First-principles data

Within DFT-LDA, SiSe2 (Pa-3) (remark: doubtful: it includes the strain energy of another functional's geometry) is found to have a structural energy difference relative to the I-42d form of 329.9 meV/atom.